Simulation summary

Calculations on ScPS4 [P-1] with HSE06 yield a theoretical band gap E_g of 2.76 eV. With r2SCAN, we obtain for YPd2Cd [Fm-3m, No. 225] a net magnetic moment μ of 0.00 μ_B/atom. With SevenNet-l3i5 (machine-learned potential), we obtain for SnCdZnO3 [P3m1, No. 156] a volume per atom of 16.3 Å³/atom. In the lab, AgO (P21/c) shows a density of 7.5 g/cm³ (298 K). Calculations on argentic oxide [P42/m, No. 84] with r2SCAN yield a crystal density of 7.60 g/cm3, an E_hull (compound itself excluded from the hull) of 14 meV atom⁻¹, a cohesive energy per atom of 3.00 eV/atom and a total DOS at the Fermi energy of 0.52 per eV per atom.